First-principles data

r2SCAN+rVV10 run on YAtCl2 [C2/m, monoclinic] finished: unit cell volume (16 atoms) = 562.7 Å³
HSE12s run on Ca2CuAuGa [Cm, monoclinic] finished: unit cell volume = 225.1 Å³, number of formula units Z = 2